[HSE06] rock-salt aluminum nitride (110), 10.0 Å thick layer: CBM depth below vacuum = 3.07 eV; vs experiment: AlN (P63mc): surface electron affinity = 1.9 eV
[HSE06] BiSb3Te6 [Cm, monoclinic], 2D form, thickness 1 layer: CBM depth below vacuum = 4.13 eV
[r²SCAN] Ga2In2As3Sb (11-20) [R3m, rhombohedral], 4.2 Å thick layer: CBM depth below vacuum = 3.63 eV
[PBE] Si2GeN4 (010) [P21/m, monoclinic], 7.4 Å thick layer: CBM depth below vacuum = 4.73 eV
[PBE+D3] rubidium fluoride, thin film exposing the (001) face, roughly 11 Å in thickness, outermost Rb sites occupied by Ag: CBM depth below vacuum = 4.54 eV
[PBE] GeBi2S2Te2, substitutional Se impurity at the S site (6-fold site) in a sheet, 1 of 8 replaced (remark: doubtful): CBM depth below vacuum = 5.10 eV
[HSE03] titanium orthosilicate (010) [Cmmm, orthorhombic], 9.4 Å thick layer: CBM depth below vacuum = 6.41 eV
[PBE+D3] rhombohedral bismuth selenide [R-3m, rhombohedral], 2D form, thickness 1 layer: CBM depth below vacuum = 5.02 eV